Q: What does OFR2 give for Ba2FeRuO6 in Fm-3m, no. 225 (remark: doubtful: it includes the strain energy of another functional's geometry)?
A: The formation energy from the elements is -2.03 eV atom⁻¹.

Task: estimate the r²SCAN+rVV10 result for ZnTi2O2(AsO4)2 in P21/c.
Answer: formation energy from the elements -2.21 eV atom⁻¹

Task: estimate the r²SCAN+rVV10 result for BiAl2O5 in P21, no. 4.
Answer: formation energy from the elements -2.38 eV atom⁻¹

Q: What does r²SCAN+rVV10 give for FrYHgSe3 in Cmcm, no. 63?
A: The formation energy from the elements is -1.44 eV atom⁻¹.

Task: estimate the r²SCAN+rVV10 result for BaGa2As2 in P2/m, no. 10.
Answer: formation energy from the elements -0.79 eV atom⁻¹

Q: What does revPBE give for LiGaO2 in Pna21, no. 33?
A: The formation energy from the elements is -1.90 eV atom⁻¹.

Task: estimate the r2SCAN result for Rb2LiYF6 in Fm-3m, no. 225.
Answer: formation energy from the elements -3.60 eV atom⁻¹

Q: What does LDA give for Ag5BiO5 in C2/m, no. 12 (remark: doubtful: it includes the strain energy of another functional's geometry)?
A: The formation energy from the elements is -0.44 eV atom⁻¹.

Q: What does LDA give for Sr2Mg2SiGe in P4mm, no. 99?
A: The formation energy from the elements is -0.58 eV atom⁻¹.

Q: What does r²SCAN+U give for MnCO3 in P2/c, no. 13?
A: The formation energy from the elements is -1.82 eV atom⁻¹.
When MnCO3 (hexagonal, R-3c) is measured, the formation enthalpy is -894.1 kJ/mol.

Task: estimate the r2SCAN result for Zr3Nb2Ga3 in P63/mcm, no. 193.
Answer: formation energy from the elements -0.57 eV atom⁻¹

Task: estimate the PBEsol result for MgCo2F6 in P-31m, no. 162.
Answer: formation energy from the elements -2.22 eV atom⁻¹

Q: What does r2SCAN give for Cs2K2ZnP2 in R-3m, no. 166?
A: The formation energy from the elements is -0.50 eV atom⁻¹.

Q: What does r²SCAN+rVV10 give for CaBiAuSe3 in P21/m, no. 11?
A: The formation energy from the elements is -0.88 eV atom⁻¹.

Q: What does SevenNet-0 (machine-learned potential) give for MnFe2Pt4Ni4 in Immm, no. 71?
A: The formation energy from the elements is -0.10 eV atom⁻¹.

Q: What does r²SCAN+rVV10 give for Cs2CuSb in Cmcm, no. 63?
A: The formation energy from the elements is -0.42 eV atom⁻¹.

Q: What does r2SCAN give for Li6Si in R-3m?
A: The formation energy from the elements is -0.15 eV atom⁻¹.

Task: estimate the r2SCAN result for Ni7Pt5 in C2/m.
Answer: formation energy from the elements -0.08 eV atom⁻¹

Task: estimate the r2SCAN result for Sr3MgRh3 in Cmcm, no. 63.
Answer: formation energy from the elements -0.31 eV atom⁻¹

Task: estimate the optB86b-vdW result for PtIn4 in Im-3m.
Answer: formation energy from the elements -0.06 eV atom⁻¹

Q: What does vdW-DF give for In4N2AsSb in Pmm2?
A: The formation energy from the elements is 0.12 eV atom⁻¹.

Q: What does r2SCAN give for CsRbV2As4 in F-43m, no. 216?
A: The formation energy from the elements is -0.38 eV atom⁻¹.

Q: What does r2SCAN give for Rb2MgI2Cl2 in I4/mmm, no. 139?
A: The formation energy from the elements is -1.85 eV atom⁻¹.

Q: What does LDA give for TaMo3 in Immm, no. 71 (remark: doubtful: it includes the strain energy of another functional's geometry)?
A: The formation energy from the elements is -0.11 eV atom⁻¹.

Task: estimate the r²SCAN+U result for Zn3MoO4 in P42/mmc, no. 131.
Answer: formation energy from the elements -1.61 eV atom⁻¹

Task: estimate the PET-OMAD-S (machine-learned potential) result for Cu2HgGeSeS2Te in Cm.
Answer: formation energy from the elements -0.22 eV atom⁻¹

Q: What does r²SCAN+rVV10 give for antiperovskite Ti3AlC?
A: The formation energy from the elements is -0.67 eV atom⁻¹.

Task: estimate the r2SCAN result for Ga4Al2As3P3 in P3m1.
Answer: formation energy from the elements -0.53 eV atom⁻¹

Task: estimate the r2SCAN result for a disordered solid solution of Sr(RuxAs1−x)2O6 (x = 0.25) in P-31m, no. 162.
Answer: formation energy from the elements -1.86 eV atom⁻¹

Task: estimate the HSE06 result for Na2SrCaSb2 in P-4m2, no. 115 (4/4 SL).
Answer: formation energy from the elements -0.88 eV atom⁻¹

Task: estimate the r2SCAN result for HfNb3Co8 in R3m.
Answer: formation energy from the elements -0.11 eV atom⁻¹

Task: estimate the r²SCAN+rVV10 result for Ca2ThNpAs4 in P2/m, no. 10.
Answer: formation energy from the elements -1.46 eV atom⁻¹